Computed values

compound; symmetry; method; acoustic-phonon share of the inverse hole mobility 1/μh (nearest 5%) [%]; τm (holes) [fs]; mobility of holes in the c direction for tetragonal, trigonal or hexagonal symmetry [cm² V⁻¹ s⁻¹]; mobility of holes along the most favourable axis, computed using full matrix elements [cm² V⁻¹ s⁻¹]; absolute value of the Seebeck coefficient S at p = 10¹⁸ cm⁻³ (p-type, same model) [uV/K]; density of states effective mass m*d of holes from HSE06 bands [m₀]
Al2CS; I-42d; PBEsol, with HSE06's band energies; 20; 26; 47; 60; 550; 1.99